Computed values

With HSE06, we obtain for Zn₂CdS₃(3 3 1̄) surface (space group Cc) (Zn2CdS3-terminated, with Zn2CdS3 beneath, from the bulk band edges) a surface ionization energy of 6.7 eV.
With r²SCAN+rVV10, we obtain for Cd₂HgMgSe₄(0 0 1) surface (space group I4̄2m) (terminated by half a plane of Cd, with 2 Se beneath, from the bulk band edges) a surface ionization energy of 5.7 eV.
Calculations on CoBF₅(1 1 0) surface (space group C2/c) (F-terminated, with BF beneath, from the bulk band edges) with HSE06 yield a surface ionization energy of 9.2 eV.
Calculations on Ga₂Ti₆O(1 1 1) surface (space group Fm3̄m) (Ti₃Ga-terminated, with Ti₃Ga beneath, from the bulk band edges) with HSE06 yield a surface ionization energy of 4.7 eV.